r2SCAN+rVV10 predicts that Cs2CaEuBi2 (P-4m2) has an electron density of states mass of 0.26 m_e, an effective density of conduction states at 300 K of 3.3e+18 per cm³, a distance to the next conduction band of its spin of 0.30 eV and a distance to the next valence band of its spin of 0.00 eV.
r2SCAN+U+rVV10 predicts that tetragonal Cl4 Fe1 H4 N1 (#88) has an electron density of states mass of 18 m_e, an effective density of conduction states at 300 K of 2e+21 per cm³, a distance to the next conduction band of its spin of 0.00 eV, a hole mass of 7.4 m_e, a hole density of states mass of 5.8 m_e and an effective density of valence states at 300 K of 3.5e+20 per cm³.
r2SCAN predicts that monoclinic F8 Fr2 Pb1 (#12) has an electron density of states mass of 32 m_e, an effective density of conduction states at 300 K of 4.6e+21 per cm³, a distance to the next conduction band of 1.50 eV, a hole mass of 10 m_e, a hole density of states mass of 12 m_e and an effective density of valence states at 300 K of 9.9e+20 per cm³.
r2SCAN+U+rVV10 gives K3Tl3MnBr8 (R-3m) an electron density of states mass of 1.5 m_e, an effective density of conduction states at 300 K of 4.7e+19 per cm³, a distance to the next conduction band of its spin of 0.00 eV, a distance to the conduction bottom of the other spin of 0.02 eV, a hole mass of 1.2 m_e and a hole density of states mass of 1.0 m_e.